Calculations on CaOsS3 (No. 221) with PBE (remark: another spin order may be lower) yield a magnetic moment per formula unit of 1.73 μB.

Calculations on Hf6Al3Ge4Si3Te2 (No. 119) with r2SCAN+rVV10 yield a net moment of 0.00 μB/formula unit.

Calculations on PbCu2(SeO3)3 (No. 2) with r2SCAN yield a net magnetisation of 0.00 μB per formula unit.

Calculations on PbLuAgF6 (Imm2) with HSE06 yield a total magnetic moment per formula unit of 0.00 Bohr magnetons.

With r2SCAN, we obtain for In4O (No. 164) a magnetic moment of 0.00 μB per formula unit.

With vdW-DF-cx, we obtain for Co3O4 (Fd-3m) (remark: in its own antiferromagnetic order) a net magnetic moment of 0.00 μB per formula unit.

Calculations on Ba7Co2O10 (Cmce) with r2SCAN yield a total spin moment of 0.00 μB/formula unit.

With r2SCAN, we obtain for H4MnP3NS6 (No. 146) (remark: another spin order may be lower) a total spin moment per formula unit of 5.00 μB.

Calculations on InPS4 (I-4) with r2SCAN+rVV10 yield a net moment per formula unit of 0.00 μB.

Calculations on Mo2Co21C6 (No. 225) with PBE (remark: another spin order may be lower) yield a total magnetic moment per formula unit of 17.08 Bohr magnetons.

With r2SCAN, we obtain for CaZr5C3 (No. 12) (remark: the magnetic order is undecided) a total spin moment of 0.2 μB/formula unit.

With r2SCAN, we obtain for wurtzite LiBr a total spin moment per formula unit of 0.00 μB.

With r2SCAN+U, we obtain for AgCoPO4 (No. 2) a total spin moment of 0.00 μB/formula unit.

Calculations on MoMnCo2 (No. 131) with r2SCAN yield a total magnetic moment of 0.01 μB per formula unit.

With r2SCAN, we obtain for CaZnGe (No. 194) a magnetic moment per formula unit of 0.00 μB.

Calculations on Mn4Fe4PdPtNi2 (No. 8) with PBEsol (remark: doubtful; another spin order may be lower) yield a net magnetisation of 2.8 μB per formula unit.

With r2SCAN, we obtain for Ag2HgSiSeS3 (No. 8) a magnetic moment of 0.00 μB/formula unit.

Calculations on TiNF (Pmmn) with vdW-DF-cx yield a total magnetic moment per formula unit of 0.00 Bohr magnetons.

With r2SCAN+U+rVV10, we obtain for Rb2MnI6 (No. 225) a net moment of 3.09 μB/formula unit.

Calculations on Ru3Co2Ag5 (No. 166) with BEEF-vdW (remark: another spin order may be lower) yield a net moment per formula unit of 8.06 μB.

Calculations on LiSrCuF6 (P312) with r2SCAN yield a magnetic moment of 2.00 μB per formula unit.

Calculations on Cs2Li2CrO4 (P-1) with PBE+U (remark: another spin order may be lower) yield a magnetic moment per formula unit of 2.00 μB.

With r2SCAN+rVV10, we obtain for C14H8CuF4O5 (No. 2) a total spin moment of 0.00 μB per formula unit.

Calculations on spinel FeCr2S4 (No. 227) with PBE (remark: not the ground state) yield a total magnetic moment per formula unit of 9.77 μB.

Calculations on Fe8PbSbAs2 (No. 107) with rSCAN (remark: another spin order may be lower) yield a total magnetic moment per formula unit of 21.03 μB.

Calculations on Co2AuCuN (No. 123) with LDA (remark: another spin order may be lower) yield a net moment of 1.99 μB/formula unit.

With PBEsol, we obtain for PbMn2O6 (P-31m) (remark: not the ground state) a magnetic moment per formula unit of 5.60 μB.

With r2SCAN+rVV10, we obtain for AgGa3 (No. 221) a net moment per formula unit of 0.00 μB.

Calculations on InCoF6 (No. 148) with PBEsol (remark: other calculations of this phase find no net moment) yield a net magnetic moment of 4.0 μB per formula unit.

With r2SCAN, we obtain for FeGa2Al (No. 10) a net magnetic moment of 0.00 μB per formula unit.

With r2SCAN+rVV10, we obtain for Ta2NbBi (No. 123) a total magnetic moment per formula unit of 0.00 Bohr magnetons.

Calculations on YZr4N6 (Cmcm) with r2SCAN yield a magnetic moment of 0.00 μB per formula unit.